DFT results

Crystal & Symmetry & Functional & Result \\
\hline
KLiCoF4 & P63 & PBE+U & unit-cell volume 244.3 Å³; number of formula units Z 2 \\
orthorhombic MgHgTe$_{2}$ (magnesium mercury telluride) & Pmc2$_{1}$, No. 26 & r²SCAN+rVV10 & conventional cell volume 272.6 Å³; number of formula units Z 2 \\
orthorhombic KGaH$_{2}$ (potassium gallium hydride) & Cmcm, No. 63 & GGA-PBEsol & unit-cell volume (16 atoms) 280.1 Å³ \\
cubic CsF$_{6}$KSi & F$\bar{4}$3m, No. 216 & SevenNet-l3i5 (machine-learned potential) & volume of the conventional unit cell 665.7 Å³; number of atoms in the cell 36 \\
tetragonal Pd-Pt-Be compound PdPtBe$_{2}$ & P4/mmm, No. 123 & r²SCAN & unit-cell volume 44.96 Å³; number of formula units Z 1 \\
V3Fe & Pm-3n & GGA-PBEsol & unit cell volume 96.67 Å³; number of atoms in the cell 8 \\
tetragonal Sr$_{2}$TiSnO$_{6}$ (strontium titanium tin oxide) & P4/mmm, No. 123 & r²SCAN & cell volume (10 atoms) 127.2 Å³ \\
TlIn3H4Se4 & P1 & r²SCAN+D3(BJ) & volume of the unit cell 298.5 Å³; number of atoms in the cell 12 \\
trigonal Ni-Ag-Ga compound Ni$_{2}$AgGa$_{2}$ & P$\bar{3}$m1, No. 164 & r²SCAN & cell volume V 72.54 Å³; number of atoms in the cell 5 \\
tetragonal Mn-Ni-Sn compound MnNi$_{6}$Sn & P4/mmm, No. 123 & GGA-PBEsol & unit cell volume 92.82 Å³; number of formula units Z 1 \\
hexagonal YOs$_{3}$B$_{2}$ (yttrium osmium boride) & P6/mmm, No. 191 & r²SCAN & unit cell volume (Z = 1) 79.91 Å³ \\
monoclinic AgAs$_{2}$Na$_{5}$S$_{8}$ & Pm, No. 6 & PET-OMAD-S (machine-learned potential) & unit cell volume (Z = 1) 407.0 Å³ \\
trigonal BTe & P$\bar{3}$m1, No. 164 & PET-MAD-S 1.6+D3(BJ) (machine-learned potential) & volume of the conventional unit cell 81.68 Å³; number of atoms in the cell 4; volume per atom 20.42 Å³ \\
monoclinic Na$_{2}$Si$_{2}$O$_{5}$ (disodium disilicate) & P2/c, No. 13 & r²SCAN+rVV10 & unit cell volume (18 atoms) 250.0 Å³; volume per atom 13.89 Å³ \\
monoclinic Ca-Mg-Zn compound Ca$_{4}$Mg$_{3}$Zn$_{2}$ & C2/m, No. 12 & r²SCAN & volume of the unit cell 513.9 Å³; number of formula units Z 2 \\
δ′-NbN & P63/mmc & optPBE-vdW & conventional cell volume (4 atoms) 43.32 Å³ \\
LiBr7 & P-1 & r²SCAN+rVV10 & volume of the conventional unit cell (16 atoms) 486.9 Å³ \\
BiInTe3 & Cm & rVV10 & cell volume V 344.5 Å³; number of atoms in the cell 10; volume per atom 34.45 Å³ \\
ReB2-type tungsten diboride & P6$_{3}$/mmc, No. 194 & r²SCAN & volume of the conventional unit cell 57.18 Å³; number of atoms in the cell 6; volume per atom 9.530 Å³ \\
cubic In-Al compound In$_{7}$Al & Fm$\bar{3}$m, No. 225 & r²SCAN & unit cell volume 802.3 Å³; number of formula units Z 4; volume per atom 25.07 Å³ \\
TiNiAg & I4mm & PET-OMat-S (machine-learned potential) & volume of the conventional unit cell (Z = 2) 88.91 Å³ \\
Cd2ZnC10N4O8H14Cl4 & P-1 & r²SCAN & cell volume V 531.8 Å³; number of atoms in the cell 43 \\
tetragonal AgCaO$_{4}$P & I$\bar{4}$, No. 82 & B1WC & unit cell volume 227.3 Å³; number of atoms in the cell 14 \\
trigonal SrMgAl$_{3}$Si (strontium magnesium aluminum silicide) & P3m1, No. 156 & r²SCAN & volume of the unit cell (6 atoms) 129.1 Å³ \\